Simulation summary

## TiNbWAl in I$\bar{4}$m2
DFT-PBEsol results
unit-cell volume (Z = 2): 128.7 Å³
volume per atom: 16.09 Å³

## LiCd$_{2}$InSe$_{4}$ in I$\bar{4}$2m
DFT-HSE06 results
unit cell volume: 443.2 Å³
number of atoms in the cell: 16

## Na3InCl6 in R3
DFT-HSE06 results
volume of the unit cell (hexagonal axes): 765.6 Å³
number of atoms in the cell: 30
volume per atom: 25.52 Å³

## B2 NiAl in Pm$\bar{3}$m
DFT (LDA) results
volume of the unit cell (2 atoms): 22.77 Å³